1. TaN(11$\bar{2}$0) (P$\bar{6}$m2)/Ba$_3$P$_2$O$_8$(0001) interface: r²SCAN+rVV10 (remark: this method failed a lab check: work of separation) work of separation 1.29 J/m²